First-principles data

Q: What does LDA give for AlTi₄N₅ in #166?
A: The formation energy from the elements is -2.02 eV per atom.

Task: estimate the r²SCAN result for Ag₂Cu₇ in #71.
Answer: formation energy from the elements 0.06 eV per atom

Task: estimate the r²SCAN result for SrYIr₄ in #216.
Answer: formation energy from the elements -0.59 eV per atom

Q: What does r²SCAN give for Ta₄NiP in #66?
A: The formation energy from the elements is -0.63 eV per atom.

Task: estimate the r²SCAN result for YZr₂Ga₉ in #123.
Answer: formation energy from the elements -0.50 eV per atom

Q: What does r²SCAN give for Ca2Mg3Cu2Ga in Cm?
A: The formation energy from the elements is -0.15 eV per atom.

Task: estimate the r²SCAN result for RbCd₃V₃O₁₁ in #14.
Answer: formation energy from the elements -2.19 eV per atom

Q: What does r²SCAN give for ZrPd₅Pt₂ in #55?
A: The formation energy from the elements is -0.53 eV per atom.

Q: What does r²SCAN give for PdSn in #194?
A: The formation energy from the elements is -0.49 eV per atom.

Task: estimate the LDA result for MgHg3S2Se2 in R-3m (remark: doubtful: it includes the strain energy of another functional's geometry).
Answer: formation energy from the elements -0.43 eV per atom

Task: estimate the r²SCAN result for B19 MoRh.
Answer: formation energy from the elements -0.19 eV per atom

Task: estimate the revTPSS result for Ag₂Li₂SrP₂ in #166 (remark: doubtful: it includes the strain energy of another functional's geometry).
Answer: formation energy from the elements -0.59 eV per atom

Q: What does optB88-vdW give for In₃Al₂As₄Sb in #160?
A: The formation energy from the elements is -0.29 eV per atom.

Q: What does r²SCAN+rVV10 give for Ag₆Nb₇S₁₃F in #173?
A: The formation energy from the elements is -1.06 eV per atom.

Q: What does r²SCAN give for Al₅Ge₃ in #63?
A: The formation energy from the elements is 0.09 eV per atom.

Task: estimate the r²SCAN result for InSn₂Sb in #160.
Answer: formation energy from the elements -0.10 eV per atom